{"formula": "Ti2RuNi2Si5", "sg": "P4mm", "xc": "RPA@r²SCAN", "relative energy vs. P4/mmm ordering [meV per atom]": -4.525}